Computed values

We ran r2SCAN on Ag5Au12Al2 [Immm] and found that its formation energy relative to the convex hull is 16 meV per atom, its cohesive energy (E$_{coh}$) is 3.43 eV per atom, its D(E$_F$) is 0.27 per eV per atom, its unenhanced Sommerfeld coefficient γ is 12.2 mJ/(mol K²), its crystallographic density D$_x$ is 14.81 g cm⁻³ and its ΔH$_f$ (incl. SOC) is -0.136 eV per atom.